| Crystal | Symmetry | Theory | Remark | Conventional cell volume (Z = 2) [Å³] |
|---|---|---|---|---|
| Cs2TaPAs | Immm | SevenNet-l3i5 (machine-learned potential) | doubtful: it relaxed to a cell whose proportions differ from the given one's by over 8% | 412.5 |